DFT results

| crystal | symmetry | theory | principal EFG component V_zz at the Sc site [×10²¹ V/m²] | asymmetry parameter η of the Sc EFG tensor | size of the Sc NMR quadrupolar coupling C_Q [MHz] | highest zero-field quadrupole resonance frequency of the Sc nuclei [MHz] | principal EFG component V_zz at the Ge site [×10²¹ V/m²] | asymmetry parameter η of the Ge EFG tensor |
|---|---|---|---|---|---|---|---|---|
| Sc2GeBr2 | R-3m | r2SCAN+rVV10 | 0.185 | 0.00 | 0.987 | 0.211 | -1.76 | 0.00 |